Calculated properties

compound	space group	method	result
rhombohedral Y8P3NSe4	R-3m	r²SCAN	colour CIELAB (L*) 47; colour CIELAB (a*) 3; colour CIELAB (b*) -16; colour CIELAB (C*) 16
hexagonal AcZn3N3	P63/m	r2SCAN shifted to the HSE06 gap	refractive index at long wavelengths 2.49; electronic permittivity 6.21; refractive index at 589 nm 2.62; birefringence at long wavelengths 0.161; birefringence at 589 nm 0.029; onset of direct absorption at 1 per μm 1.55 eV
tetragonal Ba2IrAgN	P4/mmm	HSE06	calculated band gap 0.00 eV
AgMg2WO6	P1	r²SCAN	magnetisation 0.10 T